## ZnNi3O4 in Pm-3n, #223
PBEsol results
unit cell volume: 147.2 Å³
number of formula units Z: 2

## Sc2MgO in P63/mmc
r2SCAN results
unit cell volume: 139.1 Å³
number of formula units Z: 2
volume per atom: 17.39 Å³

## CaSi2 (calcium disilicide) in P4_332, #212
rVV10 results
volume of the conventional unit cell (Z = 4): 261.1 Å³

## Ti6Al7 in R-3m, #166
r2SCAN results
volume of the unit cell (hexagonal axes, 39 atoms): 626.3 Å³
volume per atom: 16.06 Å³

## Cu2MnO5 in C2/m, #12
r²SCAN+U results
conventional cell volume: 409.0 Å³
number of formula units Z: 4

## GaBNP in P3m1, #156
PBEsol results
conventional cell volume: 46.81 Å³
number of atoms in the cell: 4

## TiTa2Cr in P4/mmm, #123
HISS+SOC results
unit-cell volume (4 atoms): 64.87 Å³

## MgPtCu4 in F-43m, #216
LDA results
unit cell volume: 301.2 Å³
number of atoms in the cell: 24

## SnGeTe2 in R-3m, #166
r²SCAN+rVV10 results
cell volume V (hexagonal axes): 347.2 Å³
number of formula units Z: 3

## Mo3WSe12 in R-3, #148
PBEsol results
volume of the unit cell (hexagonal axes, 48 atoms): 1025 Å³

## CoNiPt2 in I4/mmm, #139
MACE-MPA-0 (machine-learned potential) results
unit cell volume: 107.9 Å³
number of atoms in the cell: 8

## In12Ga11Si2P23 in Cm, #8
r²SCANh results
unit-cell volume: 2192 Å³
number of atoms in the cell: 96